Calculated properties

F₃Li₄PZn [Cmcm]
functional: r2SCAN, harmonic, at constant volume
harmonic heat capacity CV at 298 K (r2SCAN): 188.1 J/(mol K)

β-B2O3 [Cmc21]
functional: r2SCAN, harmonic, at constant volume
harmonic heat capacity CV at 298 K (r2SCAN): 55.5 J/(mol K)
experiment: B2O3 (amorphous): heat capacity 62.8 J/(mol K) (298 K)

CdKP [P6₃/mmc], element: K
functional: r2SCAN, harmonic, at constant volume
harmonic heat capacity CV at 298 K (r2SCAN): 71.1 J/(mol K)

nevskite (bismuth monoselenide) (BiSe)
functional: r2SCAN+rVV10, harmonic, at constant volume
harmonic heat capacity CV at 298 K (r2SCAN): 48.8 J/(mol K)
experiment: heat capacity 55.5 J/(mol K) (298.15 K)

Cl₆CuInRb₂ [Fm3̄m]
functional: r2SCAN+rVV10, harmonic, at constant volume
harmonic heat capacity CV at 298 K (r2SCAN): 241 J/(mol K)

BiKO₆Sr₃ [R3̄c], element: Sr
functional: r2SCAN, harmonic, at constant volume
harmonic heat capacity CV at 298 K (r2SCAN): 235 J/(mol K)

H₃LiMg [R3c]
functional: r2SCAN, harmonic, at constant volume
harmonic heat capacity CV at 298 K (r2SCAN): 61.0 J/(mol K)

LuAuSi [P-6m2]
functional: r2SCAN, harmonic, at constant volume
harmonic heat capacity CV at 298 K (r2SCAN): 70.2 J/(mol K)

L21 CuRh₂Sn, element: Sn
functional: r2SCAN, harmonic, at constant volume
harmonic heat capacity CV at 298 K (r2SCAN): 94.8 J/(mol K)

Ba₂HfO₆Ti [Fm3̄m]
functional: r2SCAN, harmonic, at constant volume
harmonic heat capacity CV at 298 K (r2SCAN): 205 J/(mol K)

cotunnite-type calcium difluoride (CaF2)
functional: r2SCAN, harmonic, at constant volume
harmonic heat capacity CV at 298 K (r2SCAN): 65.1 J/(mol K)
experiment: CaF2 (fluorite, Fm-3m): heat capacity 66.9 J/(mol K) (298 K)

Y(OH)3 [P21]
functional: r2SCAN+rVV10, harmonic, at constant volume
harmonic heat capacity CV at 298 K (r2SCAN): 103.6 J/(mol K)